First-principles data

At the DFT-LDA level, a Bi(Te) center in Mo2SSe2Te [P3m1] (substituted fraction x = 1/4) (remark: doubtful) shows a total magnetic moment per cell of 0.000 μ_B and a largest atomic spin magnetic moment of 0.000 μ_B.